Compound & Space group & Case & Theory & Remark & Result \\
\hline
NbMo7 & P4/mmm & (101) surface, ending in NbMo over 2 Mo and, on the other side, ending in 2 Mo over 2 Mo and 2 Mo & DFT-r2SCAN & - & mean specific surface energy 3.23 J m⁻²; mean surface stress (f$_{xx}$ + f$_{yy}$)/2 (tension positive) 2.0 N/m \\
NbAgZn$_6$ & P4/mmm & - & DFT-r2SCAN & - & volume 14.9 Å³/atom \\
Mg2SeTe & P-4m2 & - & DFT-HSE06 & - & calculated band-gap energy 2.81 eV \\
glassy O$_{66.67}$Hf$_{33.33}$ & - & Ru incorporated on the Hf site & DFT-HSE06 & this method missed its lab check; a learned potential made the glass & site-to-site standard deviation of the vertical transition level (-2 → -1) relative to the valence band maximum 0.36 eV \\
Tl$_2$Ra$_2$Cu$_2$HgO$_8$ & I4mm & - & DFT-HSE06 & - & calculated band-gap energy 1.28 eV \\
Cs$_2$NiTeO$_6$ & P$\bar{3}$m1 & pressure: 16 GPa & G0W0+BSE & - & optical gap (lowest bright exciton) 3.266 eV \\
Ba$_8$Sr$_2$Au & C2/m & - & DFT-r2SCAN & - & logarithmic volume derivative of the magnetic moment -0.23; B 9.9 GPa \\
PdNi$_2$B & Cmcm & biaxial ε$_∥$ = -0.5%, (001) plane & DFT-r2SCAN & - & volume 10.3 Å³/atom \\
LaAuGe & P6$_3$mc & - & DFT-HSE06 & - & calculated band-gap energy 0.00 eV \\
BaY$_2$F$_8$ & C2/m & evaluated at temperature T = 600 K & DFT-r2SCAN & - & phononic part of the thermal conductivity for heat flow along the crystallographic a axis 1.8 W/mK; b-axis lattice thermal conductivity 1.5 W/mK; κ$_L$,c 1.8 W/mK \\
RbTbCdBr6 & P-31c & - & r²SCAN+rVV10 shifted to the HSE06 gap & - & refractive index perpendicular to the c axis at 589 nm 1.84; c-axis refractive index at 589 nm 1.81 \\
Zr$_2$IrAu & Pmc2$_1$ & - & DFT-HSE06 & - & volume 19.3 Å³/atom \\